Calculated properties

- RhZnF$_{6}$ [No. 148]: PET-OMat-S (machine-learned potential) mean atomic volume 13 Å³ per atom
- YCoF5 [C2/c]: GAM largest local spin magnetic moment μ$_{spin}$ 2.723 Bohr magnetons
- TaSn$_{6}$RhGa$_{16}$O$_{40}$ [No. 1]: r²SCANh calculated bandgap 1.9 eV
- Be$_{3}$TeSe$_{2}$ [No. 36], start: r²SCAN: G0W0@r²SCAN smallest direct quasiparticle gap from G0W0 on top of r2SCAN 4.25 eV, offset of the smallest direct gap above the band gap in G0W0 starting from r2SCAN 0.00 eV
- Pu$_{2}$CoCuO$_{8}$ [No. 65]: r²SCAN+U shifted to the HSE06 gap n$_{a}$(589 nm) 2.52, index of refraction along b at a wavelength of 589 nm 3.25, refractive index n$_{c}$ at 589 nm 2.95
- CoMn$_{2}$V [No. 225], (110) face, film 4.0 angstroms in thickness: DFT (PBEsol) (remark: doubtful) work function 4.6 eV
- AlInSr$_{3}$Si$_{2}$ [No. 44]: r2SCAN meta-GGA DOS at the Fermi level 0.27 per eV per atom
- CaScPt2Ga2 [P-3m1]: DFT (PBEsol) second-order elastic constant C$_{33}$ 76.35 GPa, second-order elastic constant C$_{44}$ 27.56 GPa, ħω_p (directional average) 5.012 eV, ħω_p,ab 5.442 eV, ħω_p,c 4.018 eV, ρ$_{0λ}$ averaged over transport directions 11.43 10⁻¹⁶ Ω m²
- VLaO$_{4}$ [No. 125], evaluated at temperature T = 300 K: r2SCAN meta-GGA lattice thermal conductivity (κ$_{l}$) along [100] 5.9 W/m-K, lattice contribution to the b-axis thermal conductivity 5.9 W/m-K, κ$_{L}$ along c 6.8 W/m-K
- CuSrAs$_{2}$ [No. 63]: r2SCAN meta-GGA elastic modulus c$_{11}$ 99.3 GPa, elastic modulus c$_{12}$ 43.1 GPa, elastic modulus c$_{13}$ 56.7 GPa, elastic modulus c$_{22}$ 137 GPa, elastic modulus c$_{23}$ 37.6 GPa, elastic modulus c$_{33}$ 115 GPa
- CsZn2(BO3)Cl2 [R32]: r2SCAN meta-GGA (remark: signs depend on the cell's orientation) r$_{11}$ -0.52 pm/V, r$_{41}$ 0.04 pm/V
- alpha-Al$_{2}$O$_{3}$, B$_{Al}$: r²SCAN with HSE06 band edges (1+/0) donor level above the valence band 1.87 eV, (1+/0) donor level below the conduction band 6.22 eV, (0/1−) acceptor level above the valence band 7.04 eV, (0/1−) acceptor level below the conduction band 1.06 eV, (1−/2−) double acceptor level above the valence band 7.17 eV, (1−/2−) double acceptor level below the conduction band 0.93 eV
- Y$_{2}$C [No. 194]: r2SCAN meta-GGA (remark: elastically unstable) crystal density 4.50 g/cc
- Al$_{4}$Ru$_{5}$Cr [No. 123]: r2SCAN meta-GGA unscreened plasma frequency 5.08 eV, root mean square (RMS) electron velocity on the Fermi surface 4.60 ×10⁵ m/s, ρ$_{0}$ × λ 10.9 ×10⁻¹⁶ Ω m², minimum plasma energy ħω_p 1.82 eV, plasma frequency along the direction where it is highest 6.09 eV, electrical resistivity times electron mean free path (ρ·λ) for transport along the best axis 7.76 ×10⁻¹⁶ Ω m²
- GeBr$_{2}$ [No. 64]: HSE06 hybrid DFT calculated direct band gap 2.98 eV, calculated band-gap energy (incl. SOC) 2.82 eV
- TaNi$_{3}$/Ga$_{2}$AsP (001): r2SCAN meta-GGA areal energy density of the interface 0.92 J/m²
- La4PSe3 [Cmmm]: r²SCAN+rVV10 elastic modulus c$_{11}$ 126 GPa, elastic modulus c$_{12}$ 21.4 GPa, elastic modulus c$_{13}$ 78.0 GPa, elastic modulus c$_{22}$ 181 GPa, elastic modulus c$_{23}$ 21.6 GPa, elastic modulus c$_{33}$ 128 GPa
- NaTa3Ir3CuSn2Sb2 [R3m]: HSE06 hybrid DFT calculated bandgap 1.1 eV
- WRb$_{2}$Cl$_{4}$F$_{2}$ [No. 12]: r²SCAN+U+rVV10 electron effective mass m$_{e}$* along the a direction 12 mₑ, b-axis electron effective mass 30 mₑ
- CuY$_{2}$Ca [No. 123], (110) face, film 12.4 angstroms in thickness: DFT (PBEsol) surface energy 0.8 J/m²
- brannerite-type V$_{2}$CdO$_{6}$: r2SCAN meta-GGA ω$_{max}$ 969 cm⁻¹, maximum longitudinal phonon frequency at the Gamma point 969 cm⁻¹, phonon band centre 389 cm⁻¹, equivalent Debye temperature for the first phonon frequency moment 746 K, max. phononic bandgap width 0 cm⁻¹, vibrational zero-point energy 72.3 meV per atom
- FeYGe [No. 139]: r2SCAN meta-GGA orbital-resolved DOS at E$_{F}$ for Y 4d (eV⁻¹ per Y atom) 0.55, orbital-resolved DOS at E$_{F}$ for Fe 3d (eV⁻¹ per Fe atom) 0.85, orbital-resolved DOS at E$_{F}$ for Ge 4s (eV⁻¹ per Ge atom) 0.008, orbital-resolved DOS at E$_{F}$ for Ge 4p (eV⁻¹ per Ge atom) 0.12
- In3Te4 [R-3m]: r²SCAN+rVV10 mean atomic volume 31 Å³ per atom
- RhMg$_{2}$ [No. 139]: r2SCAN meta-GGA plasma frequency ω$_{p}$ 5.6 eV, v$_{F}$,rms 0.81 ×10⁶ m/s, ω$_{log}$ 16 meV, α²F(ω)/ω-weighted RMS phonon energy 24 meV, λ⟨(ħω)²⟩ 93 meV², phonon energy at which the cumulative electron-phonon coupling λ(ω) reaches half its total 15 meV